Calculations on a neutral Si vacancy (V_Si) in CuZrSi (space group Pnma, No. 62) (Si-rich regime) with r²SCAN yield a formation energy of 3.4 eV.
With r²SCAN, we obtain for LiAlP4O12 (space group Pbcn) a theoretical band-gap energy of 6.7 eV.
With r2SCAN+rVV10 with HSE06 band edges, we obtain for In vacancy in AgZnInTe3 (space group Cm) (in the growth that favours it most) (remark: further charges may be stable) an energy of formation for net charge +1 with the electron chemical potential at the VBM of 2.35 eV, an energy of formation for net charge 0 with the electron chemical potential at the VBM of 2.18 eV, an energy of formation for net charge -1 with the electron chemical potential at the VBM of 2.21 eV, an energy of formation for net charge -2 with the electron chemical potential at the VBM of 2.24 eV and an energy of formation for net charge -3 with the electron chemical potential at the VBM of 2.97 eV.
With HSE06, we obtain for N substituting for S (N_S) in Al2MgS4 (space group Pnma, No. 62) (4c site (0.42, 0.25, 0.29)) (remark: further charges may be stable) an acceptor level (0/-1) above Ev of 0.67 eV and an acceptor level (0/-1) below Ec of 3.39 eV.